alpha-RbN$_{3}$ [I4/mcm, tetragonal] was studied in HSE, where its calculated lowest direct bandgap equals 5.54 eV.
Within r²SCAN, Rb6CuSi2O8 [P-1] is found to have a calculated lowest direct bandgap of 1.68 eV.
Within r²SCAN, K3Tm(PO4)2 [P21/m] (remark: 4f levels left out) is found to have a calculated lowest direct bandgap of 6.11 eV.
Within HSE, MnCd$_{6}$O$_{8}$ [Fm$\bar{3}$m, cubic] is found to have a calculated lowest direct bandgap of 1.70 eV, a crystal density of 7.19 g/cm³ and a ΔE vs. competing phases of 11 meV/atom.
ordered Cs$_{0.5}$Rb$_{0.5}$Au$_{2}$P [I$\bar{4}$m2, tetragonal] was studied in HSE, where its calculated lowest direct bandgap equals 1.44 eV, its calculated band gap in the presence of spin-orbit coupling equals 1.28 eV and its calculated direct band gap with SOC equals 1.28 eV.
Within HSE, U$_{2}$Na$_{2}$O$_{7}$ [C2/m, monoclinic] is found to have a calculated lowest direct bandgap of 3.72 eV.
Within HSE, Mg$_{2}$PO$_{4}$Cl [Pna2$_{1}$, orthorhombic] is found to have a calculated lowest direct bandgap of 6.89 eV and a calculated band gap in the presence of spin-orbit coupling of 6.86 eV.
SnCs$_{2}$OS$_{2}$ [C2/m, monoclinic] was studied in HSE, where its calculated lowest direct bandgap equals 3.50 eV, its calculated band gap in the presence of spin-orbit coupling equals 3.50 eV and its calculated direct band gap with SOC equals 3.51 eV.
CdAs$_{2}$ [I4$_{1}$22, tetragonal] was studied in HSEsol, where its calculated lowest direct bandgap equals 1.47 eV, its crystal density equals 5.94 g/cm³ and its ΔE vs. competing phases equals -35 meV/atom. As measured, it has a density of 5.86 g/cm³ (293 K).
Within r²SCAN, K3Ti(O2)2F3 [Cmcm] is found to have a calculated lowest direct bandgap of 3.09 eV.
CeLa$_{2}$Cs$_{3}$S$_{6}$ [C2/m, monoclinic] was studied in HSE, where its calculated lowest direct bandgap equals 2.90 eV.
FeBrCl$_{2}$ [C2/c, monoclinic] was studied in r²SCAN+U+rVV10, where its calculated lowest direct bandgap equals 1.45 eV.